First-principles data

AuGaS2 in Fdd2 was studied in r2SCAN, where its nearest-neighbour Ga–S distance equals 2.28 Å and its nearest-neighbour Au–S distance equals 2.32 Å.
Nb2WZn in P4/mmm was studied in r2SCAN, where its nearest-neighbour Nb–W distance equals 2.78 Å and its nearest-neighbour Nb–Zn distance equals 2.78 Å.
intermetallic ScFeRh4Al2 in P4/mmm, no. 123 was studied in r2SCAN, where its nearest-neighbour Fe–Rh distance equals 2.59 Å, its nearest-neighbour Rh–Al distance equals 2.59 Å and its nearest-neighbour Sc–Rh distance equals 2.67 Å.
Within r2SCAN, the strontium lanthanum fluoride SrLa5F17 in Cm, no. 8 is found to have a nearest-neighbour La–F distance of 2.37 Å and a nearest-neighbour Sr–F distance of 2.50 Å.
CaMgBi3 in Pbcm was studied in r2SCAN+rVV10, where its nearest-neighbour Mg–Bi distance equals 2.98 Å, its first-neighbor distance r(Bi–Bi) equals 3.14 Å and its nearest-neighbour Ca–Bi distance equals 3.24 Å.
intermetallic HfZr5 in P6/mmm, no. 191 was studied in r2SCAN, where its first-neighbor distance r(Zr–Zr) equals 2.90 Å and its nearest-neighbour Hf–Zr distance equals 3.14 Å.
Sm(SO4)(OH) in P2_1/c, no. 14 was studied in r2SCAN, where its nearest-neighbour H–O distance equals 0.97 Å, its nearest-neighbour S–O distance equals 1.46 Å and its nearest-neighbour Sm–O distance equals 2.35 Å.
Within r2SCAN+rVV10, the cesium silver palladium bromide Cs2Ag2PdBr6 in C2/m, no. 12 is found to have a nearest-neighbour Pd–Br distance of 2.45 Å, a nearest-neighbour Ag–Br distance of 2.55 Å and a nearest-neighbour Cs–Br distance of 3.53 Å.
Within r2SCAN+U, the potassium mercury uranium chloride KHg2UCl6 in Fm-3m, no. 225 is found to have a nearest-neighbour U–Cl distance of 2.53 Å, a nearest-neighbour K–Cl distance of 3.14 Å and a nearest-neighbour Hg–Cl distance of 4.02 Å.
Within r2SCAN, Ce2PuO6 in P-3m1 is found to have a nearest-neighbour Pu–O distance of 2.33 Å and a nearest-neighbour Ce–O distance of 2.34 Å.
CaPtSbO6 in P-31c, no. 163 was studied in r2SCAN, where its nearest-neighbour Pt–O distance equals 1.98 Å, its nearest-neighbour Sb–O distance equals 2.00 Å and its nearest-neighbour Ca–O distance equals 2.37 Å.
Y2Ru2Ga2C in C2/m was studied in r2SCAN, where its nearest-neighbour Ru–C distance equals 1.85 Å, its nearest-neighbour Ru–Ga distance equals 2.46 Å and its nearest-neighbour Y–C distance equals 2.66 Å.
Within r2SCAN, the manganese germanide MnGe in P6_3/mmc, no. 194 is found to have a nearest-neighbour Mn–Ge distance of 2.53 Å.
Within r2SCAN+rVV10, C10H7ClN4O7 in P-1, no. 2 is found to have a first-neighbor distance r(C–C) of 1.38 Å and a nearest-neighbour C–Cl distance of 1.70 Å.
Within r2SCAN, intermetallic SrPtAl3 in I4mm, no. 107 is found to have a nearest-neighbour Pt–Al distance of 2.51 Å and a nearest-neighbour Sr–Al distance of 3.27 Å.
Within r2SCAN, Ca2AgSbS4 in Fmm2, no. 42 is found to have a nearest-neighbour Sb–S distance of 2.47 Å, a nearest-neighbour Ag–S distance of 2.68 Å and a nearest-neighbour Ca–S distance of 2.83 Å.
Within r2SCAN+rVV10, Cr2(NH3)6(NH2)3I3 in P6_3/mmc, no. 194 is found to have a nearest-neighbour N–H distance of 1.02 Å, a nearest-neighbour Cr–N distance of 2.02 Å and a nearest-neighbour H–I distance of 2.79 Å.
intermetallic Sc2PtGa3 in Fmmm, no. 69 was studied in r2SCAN, where its first-neighbor distance r(Ga–Ga) equals 2.49 Å, its nearest-neighbour Pt–Ga distance equals 2.49 Å, its nearest-neighbour Sc–Ga distance equals 2.95 Å and its nearest-neighbour Sc–Pt distance equals 2.96 Å.
Na5Ti2Si2O9(PO4) in P-1, no. 2 was studied in r2SCAN, where its nearest-neighbour P–O distance equals 1.53 Å, its nearest-neighbour Si–O distance equals 1.60 Å, its nearest-neighbour Ti–O distance equals 1.83 Å and its nearest-neighbour Na–O distance equals 2.21 Å.
Within r2SCAN+rVV10, the thallium americium bromide TlAmBr3 in Cmcm, no. 63 is found to have a nearest-neighbour Am–Br distance of 2.97 Å and a nearest-neighbour Tl–Br distance of 3.27 Å.
Within r2SCAN+rVV10, the lead cadmium indium iodide PbCdIn2I6 in R3, no. 146 is found to have a nearest-neighbour Cd–I distance of 2.95 Å, a nearest-neighbour Pb–I distance of 3.16 Å and a nearest-neighbour In–I distance of 3.46 Å.
Within r2SCAN, the titanium platinum phosphide TiPt5P in P4/mmm, no. 123 is found to have a nearest-neighbour Pt–P distance of 2.45 Å and a nearest-neighbour Ti–Pt distance of 2.78 Å.
Within r2SCAN, Sc3Cu4Ge2Si2 in Immm, no. 71 is found to have a nearest-neighbour Cu–Si distance of 2.33 Å, a nearest-neighbour Cu–Ge distance of 2.45 Å, a nearest-neighbour Sc–Si distance of 2.85 Å and a nearest-neighbour Sc–Cu distance of 2.86 Å.
Within r2SCAN+rVV10, (C12H10O4N2)Cl2 in C2, no. 5 is found to have a nearest-neighbour H–O distance of 1.01 Å, a nearest-neighbour H–N distance of 1.05 Å, a nearest-neighbour C–H distance of 1.08 Å, a nearest-neighbour C–O distance of 1.22 Å, a first-neighbor distance r(C–C) of 1.38 Å and a nearest-neighbour H–Cl distance of 1.98 Å.
intermetallic Zn4Ga5Al2 in Immm, no. 71 was studied in r2SCAN, where its first-neighbor distance r(Zn–Zn) equals 2.39 Å, its nearest-neighbour Zn–Ga distance equals 2.62 Å and its nearest-neighbour Ga–Al distance equals 2.71 Å.
Within r2SCAN+rVV10, Na2Tl3I3Br2 in I4/mmm, no. 139 is found to have a nearest-neighbour Na–Br distance of 2.77 Å, a nearest-neighbour Tl–Br distance of 3.29 Å and a nearest-neighbour Tl–I distance of 3.36 Å.
Cu2MnInSe4 in I-42m was studied in r2SCAN, where its nearest-neighbour Cu–Se distance equals 2.41 Å, its nearest-neighbour Mn–Se distance equals 2.49 Å and its nearest-neighbour In–Se distance equals 2.61 Å.
AuNb(PO4)2 in C2/m, no. 12 was studied in r2SCAN, where its nearest-neighbour P–O distance equals 1.50 Å, its nearest-neighbour Nb–O distance equals 1.95 Å and its nearest-neighbour Au–O distance equals 2.01 Å.
Within r2SCAN, intermetallic Ti2CrRh in P4/mmm, no. 123 is found to have a nearest-neighbour Ti–Cr distance of 2.66 Å and a nearest-neighbour Ti–Rh distance of 2.66 Å.
Within r2SCAN, the barium protactinium neptunium oxide Ba2PaNpO6 in Fm-3m, no. 225 is found to have a nearest-neighbour Np–O distance of 2.23 Å, a nearest-neighbour Pa–O distance of 2.23 Å and a nearest-neighbour Ba–O distance of 3.15 Å.
ordered PdIn0.75Al0.25 in R3, no. 146 was studied in r2SCAN, where its nearest-neighbour Pd–Al distance equals 2.54 Å and its nearest-neighbour Pd–In distance equals 2.71 Å.
Within r2SCAN, La2YRhAl3Si2 in Amm2, no. 38 is found to have a nearest-neighbour Rh–Al distance of 2.68 Å, a nearest-neighbour Al–Si distance of 2.71 Å, a nearest-neighbour Y–Rh distance of 2.88 Å and a nearest-neighbour La–Rh distance of 2.98 Å.